1. chalcopyrite zinc tin nitride: PET-MAD-S 1.6 (machine-learned potential) volume of the unit cell 215.5 Å³, number of atoms in the cell 16
2. monoclinic Sr3Be2O5 (#14): r²SCAN+rVV10 volume of the unit cell (Z = 2) 273.6 Å³, volume per atom 13.68 Å³
3. C15 KBi2: r²SCAN+rVV10 volume of the unit cell 846.0 Å³, number of formula units Z 8
4. orthorhombic CrAs2 (chromium diarsenide) (#58): LDA (remark: not the ground state) volume of the unit cell (Z = 2) 96.56 Å³, volume per atom 16.09 Å³
5. tetragonal FeTe (iron telluride) (#119): r²SCAN volume of the unit cell (4 atoms) 112.4 Å³
6. rhombohedral Na2NbI6 (#148): r²SCAN+rVV10 volume of the unit cell (hexagonal axes) 985.8 Å³, number of atoms in the cell 27
7. rhombohedral LiSmS2 (#166): MACE-MPA-0 (machine-learned potential) volume of the unit cell (hexagonal axes, Z = 3) 258.4 Å³
8. cubic GaN (gallium nitride) (#223): r²SCAN volume of the unit cell (Z = 6) 167.2 Å³
9. monoclinic K4Na2TeO6 (#14): r²SCAN+rVV10 volume of the unit cell 392.1 Å³, number of atoms in the cell 26
10. LaZn2P2 (I4/mmm): PBEsol volume of the unit cell 180.0 Å³, number of atoms in the cell 10, volume per atom 18.00 Å³
11. monoclinic Ca2FeO4 (#14): r²SCAN+U volume of the unit cell 169.0 Å³, number of formula units Z 2
12. monoclinic ordered Cs2HgTe0.5S1.5 (#6): PET-MAD-S 1.6 (machine-learned potential) volume of the unit cell (10 atoms) 401.8 Å³
13. orthorhombic CsBF4 (cesium tetrafluoroborate) (#62): PBEsol volume of the unit cell 427.4 Å³, number of formula units Z 4, volume per atom 17.81 Å³
14. cubic V3WNi2C (#227): PBE volume of the unit cell (Z = 16) 1352 Å³
15. trigonal Al2TaS6 (#162): r²SCAN+D4 volume of the unit cell 174.9 Å³, number of formula units Z 1, volume per atom 19.43 Å³
16. rhombohedral WRu3C4 (#160): PBEsol volume of the unit cell (hexagonal axes) 271.0 Å³, number of formula units Z 3, volume per atom 11.29 Å³
17. tetragonal Hg2STe (#115): Stillinger-Weber (force field) volume of the unit cell 116.3 Å³, number of formula units Z 1, volume per atom 29.09 Å³
18. tetragonal HfGeO4 (hafnium germanate) (#115): PBEsol volume of the unit cell 62.29 Å³, number of atoms in the cell 6
19. MoSi2-type AlAu2: PET-OMat-S (machine-learned potential) volume of the unit cell (Z = 2) 100.4 Å³
20. triclinic AgGa(IO3)4 (#2): r²SCAN+rVV10 volume of the unit cell 508.3 Å³, number of atoms in the cell 36
21. AuCu3-type YIn3: LDA volume of the unit cell 91.74 Å³, number of formula units Z 1
22. rhombohedral Rb4NiAu6Si2 (#166): PBE volume of the unit cell (hexagonal axes) 1017 Å³, number of formula units Z 3
23. SrAg6Ge2 (P4/mmm): r²SCAN volume of the unit cell 177.7 Å³, number of formula units Z 1
24. hexagonal BaAgP (#187): r²SCAN volume of the unit cell (3 atoms) 78.63 Å³